Calculated properties

According to r2SCAN+rVV10, C9H13NO3 (space group P-1) has an energy above hull (E_hull) of 120 meV/atom, an atomisation energy per atom of 4.71 eV per atom and a D_calc of 1.51 g/cm³.
According to r2SCAN+rVV10, RbLiLa2S4 (space group Cmcm) has an energy above hull (E_hull) of 5 meV/atom, an atomisation energy per atom of 5.07 eV per atom and a D_calc of 3.83 g/cm³.
According to DFT-r2SCAN, Ag3GaSe3 (space group P2_1/c) has an energy above hull (E_hull) of 98 meV/atom, an atomisation energy per atom of 2.99 eV per atom and a D_calc of 6.45 g/cm³.
At the DFT-r2SCAN level, Sr2CuTaO6 (space group C2/m) shows an energy above hull (E_hull) of 63 meV/atom, an atomisation energy per atom of 5.85 eV per atom, a D_calc of 6.72 g/cm³ and a SOC-corrected formation energy of -2.601 eV per atom.
According to DFT-r2SCAN, FeSeS (space group P213) has an energy above hull (E_hull) of 52 meV/atom, an atomisation energy per atom of 3.75 eV per atom and a D_calc of 6.35 g/cm³.
At the r2SCAN+U+rVV10 level, Cs3RbMn2Br8 (space group P-3m1) shows an energy above hull (E_hull) of 84 meV/atom and a D_calc of 3.63 g/cm³.
At the DFT-r2SCAN level, SnGeMoO6 (space group P4_2nm) shows an energy above hull (E_hull) of 84 meV/atom, an atomisation energy per atom of 5.16 eV per atom, a D_calc of 6.46 g/cm³ and a SOC-corrected formation energy of -1.845 eV per atom.
According to r2SCAN+rVV10, CsBiSnCl6 (space group P312) has an energy above hull (E_hull) of 68 meV/atom, an atomisation energy per atom of 3.09 eV per atom, a D_calc of 3.36 g/cm³ and a SOC-corrected formation energy of -1.403 eV per atom.
According to DFT-r2SCAN, Cs3Ag2O4 (space group Cmcm) has an energy above hull (E_hull) of 0.0 meV/atom, an atomisation energy per atom of 3.02 eV per atom and a D_calc of 5.49 g/cm³.
At the r2SCAN+rVV10 level, BC20BrF14 (space group P-1) shows an energy above hull (E_hull) of 418 meV/atom, an atomisation energy per atom of 5.54 eV per atom and a D_calc of 2.22 g/cm³.
According to r2SCAN+U, MgCo2V2O8 (space group Pm) has an energy above hull (E_hull) of 84 meV/atom and a D_calc of 4.02 g/cm³.
According to r2SCAN+rVV10, C17H13NO3 (space group P-1) has an energy above hull (E_hull) of 229 meV/atom, an atomisation energy per atom of 5.28 eV per atom and a D_calc of 1.45 g/cm³.
According to r2SCAN+rVV10, U(BH4)4 (space group Cmcm) has an energy above hull (E_hull) of 7 meV/atom, an atomisation energy per atom of 3.45 eV per atom, a D_calc of 2.77 g/cm³ and a SOC-corrected formation energy of -0.184 eV per atom. Experimentally, U(BH4)4 (P41212) has a density of 2.71 g/cm³.
At the r2SCAN+rVV10 level, PbHgI2 (space group R3m) shows an energy above hull (E_hull) of 99 meV/atom, an atomisation energy per atom of 2.14 eV per atom, a D_calc of 6.59 g/cm³ and a SOC-corrected formation energy of -0.365 eV per atom.
At the r2SCAN+U level, Cr4OF11 (space group P1) shows an energy above hull (E_hull) of 30 meV/atom and a D_calc of 3.93 g/cm³.
At the DFT-r2SCAN level, Fe2Ge3 (space group Pcca) shows an energy above hull (E_hull) of 144 meV/atom, an atomisation energy per atom of 4.09 eV per atom and a D_calc of 7.82 g/cm³.